Simulation summary

| Formula | Symmetry | Case | Functional | Frequency at 50% cumulative lattice thermal conductivity [cm-1] | Frequency at 90% cumulative lattice thermal conductivity [cm-1] |
|---|---|---|---|---|---|
| ZnNiFe4O8 | R3m | at 600 K | r2SCAN+U | 71 | 274 |
| copper platinum oxide (CuPt3O8) | R-3m | T = 600 K | r2SCAN+rVV10 | 72 | 190 |
| Ca2SnO2S2 | C2/m | T = 300 K | DFT (r2SCAN) | 61 | 223 |
| barium calcium cobalt nitride (BaCaCoN2) | C2/m | T = 300 K | DFT (r2SCAN) | 46 | 108 |
| rubidium thallium palladium oxide (Rb2Tl2PdO6) | C2/m | T = 300 K | DFT (r2SCAN) | 43 | 136 |
| CoSb2O4 | P42/m | T = 600 K | r2SCAN+U | 44 | 276 |
| calcium zirconium titanium oxide (Ca2ZrTiO6) | P21/c | T = 300 K | DFT (r2SCAN) | 92 | 273 |
| MgIrO4 | Pnc2 | at 300 K | DFT (r2SCAN) | 82 | 179 |